Simulation summary

PBEsol+DMFT gives calcium titanium nitride (Ca4TiN4) (space group P-1) a maximum dynamically screened moment of a d shell in the paramagnetic state of 0.044 μ_B and a highest instantaneous on-site magnetic moment of the d electrons of 1.397 μ_B. PBEsol+DMFT predicts that the W-Pd-Au compound WPd6Au2 (space group C2/m) has a maximum dynamically screened moment of a d shell in the paramagnetic state of 0.031 μ_B, a highest instantaneous on-site magnetic moment of the d electrons of 0.762 μ_B and a quasiparticle mass renormalization of 1.038. PBEsol+DMFT predicts that Cl1 Cu1 H3 O3 Zn1 (space group P2_1/m) has a maximum dynamically screened moment of a d shell in the paramagnetic state of 0.867 μ_B and a highest instantaneous on-site magnetic moment of the d electrons of 0.942 μ_B. PBEsol+DMFT predicts that B1 C1 Ru4 Sc2 Si2 (space group Amm2) has a maximum dynamically screened moment of a d shell in the paramagnetic state of 0.000 μ_B, a highest instantaneous on-site magnetic moment of the d electrons of 1.450 μ_B and a quasiparticle mass renormalization of 1.051.